Computed values

PbGe5Si2 (Pmm2)
functional: GGA-PBEsol
density of states N(E) averaged over approximately E_F ± 0.2 eV: 0.041 states/eV per atom
shear modulus (VRH average): 41.35 GPa
VRH Young's modulus: 102.0 GPa
Poisson's ratio ν_H in the Hill approximation: 0.234
polycrystalline longitudinal elastic wave velocity v_l: 4.677 km s⁻¹
polycrystalline transverse sound velocity: 2.757 km s⁻¹

Sr4AlSi3 (Pmm2)
functional: r²SCAN
average net Bader charge per Sr atom: 1.30 e
average net Bader charge per Al atom: -0.27 e
average net Bader charge per Si atom: -1.64 e

TiIr/SiGe(110) stack
functional: r²SCAN with HSE06 band edges
remark: this method failed its lab check
Schottky barrier to the conduction band: 0.56 eV
Schottky barrier to the valence band: 0.47 eV

Nb8Fe (R-3), (3-2-12) slab
functional: r²SCAN+rVV10
surface energy σ: 2.77 J m⁻²

Fr2NaAcF6 (Fm-3m)
functional: r²SCAN
conduction-band effective mass: 0.40 m₀

Pd2AlBi (P4/mmm)
functional: HSE
calculated band gap including spin-orbit coupling: 0.00 eV

barium carbonate (BaCO3) (Pmmn), Cl substituting for O, site 4e at 0.25 0.55 0.63
functional: r²SCAN with HSE06 band edges
remark: further charges may be stable
ZPL for capture of a valence-band hole (initial charge state 0): 3.53 eV
lattice relaxation energy for hole capture by the 0 charge state: 2.35 eV
⟨ħω⟩ (h⁺ capture, initial q = 0): 72 meV
lower bound on the Huang–Rhys factor S for hole capture in charge state 0: 32.6
crossing-point barrier for nonradiative multiphonon hole capture by the center in charge state 0: 0.15 eV
emission peak energy for radiative hole capture in charge state 0: 1.18 eV

Y4Bi2AsS (P2/m)
functional: r²SCAN+rVV10
V_zz(As): -2.15 ×10²¹ V/m²
EFG asymmetry (As): 0.81
magnitude of C_Q(As): 16.2 MHz
highest As NQR frequency: 8.93 MHz
V_zz(S): -1.40 ×10²¹ V/m²
EFG asymmetry (S): 0.78

Bi2NiO5 (P212121)
functional: r²SCAN+U+rVV10
ρ: 9.13 g/cm³
energy relative to competing phases: -1 meV atom⁻¹

In2SeS (Imm2), ultrathin sheet, 1 layer
functional: HSE06+BSE
ground-state direct-exciton binding energy: 0.573 eV

LaBiAl2O6 (Imm2), -1.5% uniaxial strain along [100]
functional: RS-DDH+SOC
calculated energy gap: 4.63 eV

osmium(VII) fluoride (OsF7) (P-1)
functional: r²SCAN+rVV10
energy above the convex hull: 0.0 meV atom⁻¹
E_coh: 3.59 eV atom⁻¹
ρ: 5.25 g/cm³
ΔE_f with SOC: -1.739 eV atom⁻¹